CrIn2F8 (space group C2/m)
functional: r²SCAN+U
electric field gradient (EFG) Vzz at indium nuclei: -6.66 ×10²¹ V/m²
(Vxx − Vyy)/Vzz at the In site: 0.47
In quadrupolar coupling magnitude: 124 MHz
maximum indium nuclear quadrupole resonance (NQR) frequency: 20.3 MHz
electric field gradient (EFG) Vzz at chromium nuclei: 6.76 ×10²¹ V/m²
(Vxx − Vyy)/Vzz at the Cr site: 0.32

BiI3O9 (space group P2_1/c)
functional: r2SCAN
electric field gradient (EFG) Vzz at bismuth nuclei: 8.09 ×10²¹ V/m²
(Vxx − Vyy)/Vzz at the Bi site: 0.94
Bi quadrupolar coupling magnitude: 82.6 MHz
maximum bismuth nuclear quadrupole resonance (NQR) frequency: 12.7 MHz

CrAc2TeO8 (space group P-1)
functional: r2SCAN
electric field gradient (EFG) Vzz at chromium nuclei: 8.19 ×10²¹ V/m²
(Vxx − Vyy)/Vzz at the Cr site: 0.35
Cr quadrupolar coupling magnitude: 29.7 MHz
maximum chromium nuclear quadrupole resonance (NQR) frequency: 15.2 MHz
electric field gradient (EFG) Vzz at actinium nuclei: -22.7 ×10²¹ V/m²
(Vxx − Vyy)/Vzz at the Ac site: 0.12

BiSr2BaLi3Sb2 (space group Amm2)
functional: r²SCAN+rVV10
electric field gradient (EFG) Vzz at barium nuclei: 9.64 ×10²¹ V/m²
(Vxx − Vyy)/Vzz at the Ba site: 0.01
Ba quadrupolar coupling magnitude: 55.0 MHz
maximum barium nuclear quadrupole resonance (NQR) frequency: 27.5 MHz
electric field gradient (EFG) Vzz at strontium nuclei: 5.44 ×10²¹ V/m²
(Vxx − Vyy)/Vzz at the Sr site: 0.04

BiIn6Mg2 (space group C2/m)
functional: r2SCAN
electric field gradient (EFG) Vzz at magnesium nuclei: 0.33 ×10²¹ V/m²
(Vxx − Vyy)/Vzz at the Mg site: 0.64
Mg quadrupolar coupling magnitude: 1.58 MHz
maximum magnesium nuclear quadrupole resonance (NQR) frequency: 0.443 MHz
electric field gradient (EFG) Vzz at bismuth nuclei: -33.4 ×10²¹ V/m²
(Vxx − Vyy)/Vzz at the Bi site: 0.25

Cu4Au4Ge (space group I4/mmm)
functional: r2SCAN
electric field gradient (EFG) Vzz at copper nuclei: 0.46 ×10²¹ V/m²
(Vxx − Vyy)/Vzz at the Cu site: 0.54
Cu quadrupolar coupling magnitude: 2.43 MHz
maximum copper nuclear quadrupole resonance (NQR) frequency: 1.27 MHz
(Vxx − Vyy)/Vzz at the Ge site: 0.00

BaH4I2O10·2H2O (space group C2/c)
functional: r2SCAN
electric field gradient (EFG) Vzz at barium nuclei: 5.21 ×10²¹ V/m²
(Vxx − Vyy)/Vzz at the Ba site: 0.28
Ba quadrupolar coupling magnitude: 29.7 MHz
maximum barium nuclear quadrupole resonance (NQR) frequency: 15.1 MHz
electric field gradient (EFG) Vzz at iodine nuclei: -12.7 ×10²¹ V/m²
(Vxx − Vyy)/Vzz at the I site: 0.62

InMnCa2O5 (space group P2_1)
functional: r²SCAN+U
electric field gradient (EFG) Vzz at manganese nuclei: 7.40 ×10²¹ V/m²
(Vxx − Vyy)/Vzz at the Mn site: 0.03
Mn quadrupolar coupling magnitude: 59.0 MHz
maximum manganese nuclear quadrupole resonance (NQR) frequency: 17.7 MHz
electric field gradient (EFG) Vzz at indium nuclei: 5.77 ×10²¹ V/m²
(Vxx − Vyy)/Vzz at the In site: 0.60

Sn3RhLa3Ge2 (space group P-62m)
functional: r2SCAN
electric field gradient (EFG) Vzz at tin nuclei: -14.7 ×10²¹ V/m²
(Vxx − Vyy)/Vzz at the Sn site: 0.37
electric field gradient (EFG) Vzz at germanium nuclei: -17.0 ×10²¹ V/m²
(Vxx − Vyy)/Vzz at the Ge site: 0.00
Ge quadrupolar coupling magnitude: 80.6 MHz
maximum germanium nuclear quadrupole resonance (NQR) frequency: 13.4 MHz

AlNi2Gd2 (space group Immm)
functional: r2SCAN
electric field gradient (EFG) Vzz at gadolinium nuclei: 8.62 ×10²¹ V/m²
(Vxx − Vyy)/Vzz at the Gd site: 0.40
Gd quadrupolar coupling magnitude: 265 MHz
maximum gadolinium nuclear quadrupole resonance (NQR) frequency: 136 MHz
electric field gradient (EFG) Vzz at nickel nuclei: 4.59 ×10²¹ V/m²
(Vxx − Vyy)/Vzz at the Ni site: 0.19

V2ZnTe4 (space group I4_1/amd)
functional: r²SCAN+rVV10
electric field gradient (EFG) Vzz at zinc nuclei: -1.15 ×10²¹ V/m²
(Vxx − Vyy)/Vzz at the Zn site: 0.00
Zn quadrupolar coupling magnitude: 3.38 MHz
maximum zinc nuclear quadrupole resonance (NQR) frequency: 1.02 MHz
electric field gradient (EFG) Vzz at vanadium nuclei: -5.02 ×10²¹ V/m²
(Vxx − Vyy)/Vzz at the V site: 0.81

Zn2RhBa (space group R-3m)
functional: r2SCAN
electric field gradient (EFG) Vzz at barium nuclei: -15.6 ×10²¹ V/m²
(Vxx − Vyy)/Vzz at the Ba site: 0.00
Ba quadrupolar coupling magnitude: 89.0 MHz
maximum barium nuclear quadrupole resonance (NQR) frequency: 44.5 MHz
electric field gradient (EFG) Vzz at rhodium nuclei: 3.89 ×10²¹ V/m²
(Vxx − Vyy)/Vzz at the Rh site: 0.00

Ag6BaSe4 (space group P-6m2)
functional: r2SCAN
electric field gradient (EFG) Vzz at barium nuclei: -6.26 ×10²¹ V/m²
(Vxx − Vyy)/Vzz at the Ba site: 0.00
Ba quadrupolar coupling magnitude: 35.7 MHz
maximum barium nuclear quadrupole resonance (NQR) frequency: 17.9 MHz

Sc2TiGaN (space group P4/mmm)
functional: r2SCAN
electric field gradient (EFG) Vzz at scandium nuclei: -6.92 ×10²¹ V/m²
(Vxx − Vyy)/Vzz at the Sc site: 0.21
Sc quadrupolar coupling magnitude: 36.8 MHz
maximum scandium nuclear quadrupole resonance (NQR) frequency: 7.85 MHz
electric field gradient (EFG) Vzz at titanium nuclei: -10.8 ×10²¹ V/m²
(Vxx − Vyy)/Vzz at the Ti site: 0.00

SrCa2Te3O9 (space group P2_1)
functional: r2SCAN
electric field gradient (EFG) Vzz at strontium nuclei: -3.57 ×10²¹ V/m²
(Vxx − Vyy)/Vzz at the Sr site: 0.39
Sr quadrupolar coupling magnitude: 26.3 MHz
maximum strontium nuclear quadrupole resonance (NQR) frequency: 4.33 MHz

InBa2SbSe5 (space group Cmc2_1)
functional: r²SCAN+rVV10
electric field gradient (EFG) Vzz at indium nuclei: 5.96 ×10²¹ V/m²
(Vxx − Vyy)/Vzz at the In site: 0.76
In quadrupolar coupling magnitude: 111 MHz
maximum indium nuclear quadrupole resonance (NQR) frequency: 17.7 MHz
electric field gradient (EFG) Vzz at antimony nuclei: -13.5 ×10²¹ V/m²
(Vxx − Vyy)/Vzz at the Sb site: 0.08

NiYBaTe3 (space group C2/m)
functional: r²SCAN+rVV10
electric field gradient (EFG) Vzz at barium nuclei: 2.77 ×10²¹ V/m²
(Vxx − Vyy)/Vzz at the Ba site: 0.76
Ba quadrupolar coupling magnitude: 15.8 MHz
maximum barium nuclear quadrupole resonance (NQR) frequency: 8.63 MHz
electric field gradient (EFG) Vzz at nickel nuclei: 12.0 ×10²¹ V/m²
(Vxx − Vyy)/Vzz at the Ni site: 0.13

Ti8PdZn3 (space group P4/mmm)
functional: r2SCAN
electric field gradient (EFG) Vzz at palladium nuclei: -7.76 ×10²¹ V/m²
(Vxx − Vyy)/Vzz at the Pd site: 0.00
Pd quadrupolar coupling magnitude: 124 MHz
maximum palladium nuclear quadrupole resonance (NQR) frequency: 37.1 MHz

SnIn2K2O6 (space group C2/m)
functional: r2SCAN
electric field gradient (EFG) Vzz at potassium nuclei: -4.04 ×10²¹ V/m²
(Vxx − Vyy)/Vzz at the K site: 0.12
K quadrupolar coupling magnitude: 5.90 MHz
maximum potassium nuclear quadrupole resonance (NQR) frequency: 2.96 MHz
electric field gradient (EFG) Vzz at indium nuclei: 7.69 ×10²¹ V/m²
(Vxx − Vyy)/Vzz at the In site: 0.12

Mn3YSr2O8 (space group P4/mmm)
functional: r²SCAN+U
electric field gradient (EFG) Vzz at strontium nuclei: 4.53 ×10²¹ V/m²
(Vxx − Vyy)/Vzz at the Sr site: 0.00
Sr quadrupolar coupling magnitude: 33.4 MHz
maximum strontium nuclear quadrupole resonance (NQR) frequency: 5.57 MHz
electric field gradient (EFG) Vzz at yttrium nuclei: -1.60 ×10²¹ V/m²
(Vxx − Vyy)/Vzz at the Y site: 0.00

MgAg4Zn4 (space group I4/mmm)
functional: r2SCAN
electric field gradient (EFG) Vzz at magnesium nuclei: -0.61 ×10²¹ V/m²
(Vxx − Vyy)/Vzz at the Mg site: 0.00
Mg quadrupolar coupling magnitude: 2.94 MHz
maximum magnesium nuclear quadrupole resonance (NQR) frequency: 0.882 MHz
electric field gradient (EFG) Vzz at silver nuclei: -1.56 ×10²¹ V/m²
(Vxx − Vyy)/Vzz at the Ag site: 0.72

C4H12Cl2CuN20 (space group P4nc)
functional: r²SCAN+rVV10
electric field gradient (EFG) Vzz at copper nuclei: -14.4 ×10²¹ V/m²
(Vxx − Vyy)/Vzz at the Cu site: 0.00
Cu quadrupolar coupling magnitude: 76.7 MHz
maximum copper nuclear quadrupole resonance (NQR) frequency: 38.3 MHz
electric field gradient (EFG) Vzz at carbon nuclei: 1.36 ×10²¹ V/m²
(Vxx − Vyy)/Vzz at the C site: 0.90

C2H9Cl2NNiO4 (space group P21)
functional: r²SCAN+U+rVV10
electric field gradient (EFG) Vzz at nitrogen nuclei: 1.84 ×10²¹ V/m²
(Vxx − Vyy)/Vzz at the N site: 0.28
N quadrupolar coupling magnitude: 0.907 MHz
maximum nitrogen nuclear quadrupole resonance (NQR) frequency: 0.745 MHz
electric field gradient (EFG) Vzz at nickel nuclei: 3.29 ×10²¹ V/m²
(Vxx − Vyy)/Vzz at the Ni site: 0.11

Sc6SiAs2Se3 (space group C2/m)
functional: r2SCAN
electric field gradient (EFG) Vzz at silicon nuclei: -0.27 ×10²¹ V/m²
(Vxx − Vyy)/Vzz at the Si site: 0.87
electric field gradient (EFG) Vzz at arsenic nuclei: 0.28 ×10²¹ V/m²
(Vxx − Vyy)/Vzz at the As site: 0.49
As quadrupolar coupling magnitude: 2.09 MHz
maximum arsenic nuclear quadrupole resonance (NQR) frequency: 1.09 MHz